According to DFT (r2SCAN), the (100) surface of Pd7Cu5 in C2/m, No. 12 (film 3.6 angstroms in thickness) (remark: doubtful) has a DOS near EF (about ±0.2 eV) of 1.158 states/eV per atom.
According to DFT (r2SCAN), Zn2SeS in P3m1, No. 156 has a temperature coefficient of the band gap at 300 K of -0.52 meV/K, a band gap ZPR of -100 meV, a band-gap renormalisation ΔEg at T = 300 K of -207 meV, a change in band gap from 0 to 300 K of -107 meV and a mean optical dielectric constant of 5.80.
At the DFT (r2SCAN) level, MnGa2Al6 in P-62m shows a 3p orbital population per Al atom (occupied states) of 2.0 and an occupied Al 3p band center relative to the Fermi level of -4.62 eV.
According to r²SCAN with HSE06 band edges, Cl on O's site in InGa7O12 in P-1 (site 2i at 0.06 0.27 0.04) (remark: further charges may be stable) has a charge-state transition level (+/0) referenced to the VBM of 3.90 eV and a charge-state transition level (+/0) under the CBM of 0.03 eV.
According to DFT (r2SCAN), In substituting for Ge at the TiGe2(010)/Ge(001) interface (2D concentration of 1.24×10¹⁴ atoms per cm²) (remark: the Fermi level reaches a band edge; an idealized interface; this method failed its lab check) has a change in n-type Schottky barrier height (doped − undoped) of 0.06 eV.
At the HISS level, Si at the Al position (next to 3 C) in Al8C3N4 in R-3m, No. 166 (with 12.5% silicon) shows a DOS near EF (about ±0.4 eV) of 0.108 states/eV per atom.
According to DFT (r2SCAN), Ca6MnN5 in P63/mcm, No. 193 (at a temperature of 600 K) has a phonon thermal conductivity along the a axis of 2.5 W/m-K, a b-direction phonon thermal conductivity kph of 2.5 W/m-K and a lattice thermal conductivity along [001] of 2.8 W/m-K.
At the r²SCAN with HSE06 band edges level, a N interstitial in ZnWN2 in P63/mmc, No. 194 (remark: further charges may be stable) shows a charge-state transition level (0/-) referenced to the VBM of 0.01 eV and a charge-state transition level (0/-) under the CBM of 0.95 eV.
At the DFT (r2SCAN) level, CsHIF7 in P-1, No. 2 shows a mean on-site interatomic force constant (IFC) for Cs of 31 N/m, a mean on-site interatomic force constant (IFC) for H of 169 N/m, a mean on-site interatomic force constant (IFC) for I of 633 N/m and a mean on-site interatomic force constant (IFC) for F of 136 N/m.
At the r²SCAN with HSE06 band edges level, Y at the Ca position in CaCN2 in R-3m, No. 166 (under the most favorable growth conditions for the defect) (remark: further charges may be stable) shows a formation energy for EF in the middle of the band gap of 0.32 eV.
At the DFT (r2SCAN) level, Ni5Pt6As in Immm, No. 71 shows a magnetization M of 0.48 μB/atom.
According to r²SCAN with HSE06 band edges, Mn at the Zn position in BaZn3V2O8(OH)2 in R-3m, No. 166 (remark: further charges may be stable; By its imaginary polar vibration the perfect crystal would distort at 0 K, and these numbers are for the undistorted form) has a zero-phonon line energy E_ZPL for capture of a hole by the defect with charge 0 of 2.66 eV.
At the DFT-PBEsol level, the neutral H interstitial in NaSrLaBr6 in P3, No. 143 (27-atom supercell) (remark: doubtful: two programs disagree under PBEsol) shows a maximum local spin moment of 0.525 μB.
According to DFT (r2SCAN), SrLaAuZn in P4mm, No. 99 has an unsigned quadrupole coupling constant (QCC) of La of 10.3 MHz, a highest La NQR frequency of 2.20 MHz, an electric field gradient Vzz at Zn of 1.40 ×10²¹ V/m², an electric field gradient asymmetry η at the zinc nucleus of 0.00, an unsigned quadrupole coupling constant (QCC) of Zn of 4.14 MHz and a highest Zn NQR frequency of 1.24 MHz.
At the DFT (r2SCAN) level, a random alloy of CuAl0.25Fe0.75S2 in I-42d shows a mean abs. μ_spin in Fe spheres of 3.39 μB.
According to DFT (r2SCAN), BaZn4Ge3 in P4/mmm, No. 123 has an interband ε2 at 0.5 eV of 65, an interband ε2 at 0.75 eV of 26, an interband ε2 at 1 eV of 19, an interband ε2 at 1.25 eV of 27, an interband ε2 at 1.5 eV of 31 and an interband ε2 at 2 eV of 22.